Calculated properties

1. monoclinic Hf$_2$ZrS$_2$TeSe$_3$ (Cm): r2SCAN+D3(BJ) volume 26 Å³/atom
2. tetragonal LaInBi$_2$ (P4/mmm): r2SCAN+rVV10 (remark: metallic, and in good metals electrons carry most of the heat) bulk over shear modulus 3.22, longitudinal sound speed 2.88 km/s, transverse sound speed 1.35 km/s, mean sound speed 1.52 km/s, Debye temperature 146 K, minimum lattice thermal conductivity 0.32 W/(m K)